First-principles data

Within r²SCAN+rVV10, AgScP2S6 (space group P-31c) is found to have a vibrational contribution to the free energy at 50 K of 47 meV per atom, a vibrational contribution to the free energy at 100 K of 43 meV per atom, a vibrational contribution to the free energy at 200 K of 27 meV per atom, a vibrational contribution to the free energy at 298 K of 2 meV per atom, a vibrational contribution to the free energy at 600 K of -116 meV per atom and a vibrational contribution to the free energy at 1000 K of -329 meV per atom.
pyrite-type MgTe2 was studied in DFT-HSE06, where its computed band gap equals 1.9 eV.
La6Sn2Te3Se (space group C2/m, No. 12) was studied in r²SCAN+rVV10, where its Sn-site V_zz equals 1.10 ×10²¹ V/m², its tin electric field gradient (EFG) asymmetry parameter equals 0.83, its Se-site V_zz equals -2.62 ×10²¹ V/m² and its selenium electric field gradient (EFG) asymmetry parameter equals 0.02.
Within DFT-r2SCAN, ZrFe6P4 (space group P-6m2, No. 187) is found to have a stiffness matrix element C11 of 300 GPa, a stiffness matrix element C12 of 67.2 GPa, a stiffness matrix element C13 of 80.8 GPa, a stiffness matrix element C33 of 312 GPa and a stiffness matrix element C44 of 112 GPa.
1L-CaI2/1L-W0.5Mo0.5Te2 was studied in HSE06 with r²SCAN's spin-orbit shift, where its computed band gap of W0.5Mo0.5Te2 equals 1.29 eV and its computed band gap of CaI2 equals 4.65 eV.
BaNiCuGa (space group R3m) was studied in DFT-r2SCAN, where its Ga 4s PDOS per atom integrated over occupied states equals 1.4, its centroid of the occupied Ga 4s PDOS (E_F = 0) equals -6.81 eV, its Ga 4p PDOS per atom integrated over occupied states equals 3.0 and its centroid of the occupied Ga 4p PDOS (E_F = 0) equals -2.65 eV.
C13H14N4O4 (space group P-1, No. 2) was studied in r²SCAN+rVV10, where its C 2p PDOS per atom integrated over occupied states equals 2.6, its occupied C 2p band center relative to the valence band maximum equals -5.25 eV, its H 1s PDOS per atom integrated over occupied states equals 0.6, its occupied H 1s band center relative to the valence band maximum equals -5.94 eV, its O 2p PDOS per atom integrated over occupied states equals 4.5 and its occupied O 2p band center relative to the valence band maximum equals -4.09 eV.
Within DFT-r2SCAN, PdCu4Sb (space group F-43m, No. 216) is found to have a DOS at the Fermi level of 0.37 per eV per atom.
ordered PtBr0.5Cl0.5 (space group R3m, No. 160) was studied in r²SCAN+rVV10, where its n-type DOS effective mass equals 2.6 m₀, its electron effective density of states (Nc) at room temperature equals 1.1e+20 per cm³, its energy separation between the two lowest conduction bands equals 1.26 eV, its hole eff. mass equals 0.42 m₀, its m_dh* equals 0.39 m₀ and its effective density of states in the valence band at room temperature equals 6.2e+18 per cm³.
SrAu2Zn (space group R-3m, No. 166) was studied in DFT-r2SCAN, where its DOS at the Fermi level equals 0.36 per eV per atom.
C3H10N2TeZn (space group Pbcm) was studied in r²SCAN+rVV10, where its hole effective mass along the c axis equals 1.1 m₀, its hole effective mass along b equals 6.6 m₀ and its hole mass along the a-axis equals 18 m₀.
Within HSE06+SOC, the GaAs/In0.375Al0.625As0.125P0.875 interface, strained to GaAs (001) is found to have a CBO (In0.375Al0.625As0.125P0.875 relative to GaAs) of 0.085 eV, a VBO (GaAs relative to In0.375Al0.625As0.125P0.875) of 0.725 eV, a computed band gap of GaAs of 1.304 eV and a computed band gap of In0.375Al0.625As0.125P0.875 of 2.114 eV.